We ran HSE06 with independent particles, at long wavelengths on CsSi8H in P2/m (wavelength: 193) and found that its static refractive index (HSE06, independent-particle approximation) is 3.06 and its static-limit birefringence Δn(0) at the HSE06 independent-particle level is 0.160.